Crystal	Symmetry	Case	Functional	Remark	Result
dolomite-type BaSnB2O6	-	600 K	DFT (r2SCAN)	-	lattice contribution to the thermal conductivity 2.1 W/m·K; κ_L (isotopically pure) 2.1 W/m·K; lattice contribution to the thermal conductivity with 100 nm grains 1.8 W/m·K; phonon thermal diffusivity 0.78 mm²/s; constant-volume volumetric heat capacity ρc_v 2.73 MJ/(m³ K); heat-capacity-weighted phonon–phonon linewidth in per cent of frequency 5.0
CrSO4F	C2/c	600 K	r²SCAN+U	-	lattice thermal conductivity (κ_l) along [100] 4.1 W/m·K; b-axis lattice thermal conductivity 1.5 W/m·K; κ_L along c 3.7 W/m·K
KZnP	P63/mmc	at 600 K	DFT (r2SCAN)	-	lattice contribution to the thermal conductivity 2.7 W/m·K; κ_L (isotopically pure) 2.7 W/m·K; lattice contribution to the thermal conductivity with 100 nm grains 2.3 W/m·K; phonon thermal diffusivity 1.6 mm²/s; constant-volume volumetric heat capacity ρc_v 1.68 MJ/(m³ K); heat-capacity-weighted phonon–phonon linewidth in per cent of frequency 2.6
GaPtCa2O6	P21/c	600 K	DFT (r2SCAN)	metallic, and in good metals electrons carry most of the heat; the lattice part leaves out scattering by electrons, so may be too high	lattice thermal conductivity (κ_l) along [100] 3.1 W/m·K; b-axis lattice thermal conductivity 3.1 W/m·K; κ_L along c 3.4 W/m·K